{"compound": "tetragonal TmAgTe2", "system": "calculated at 300 K", "method": "r2SCAN+rVV10", "median free path (heat carriers) [nm]": 34, "median speed (heat carriers) [km/s]": 1.6, "median lifetime (heat carriers) [ps]": 20}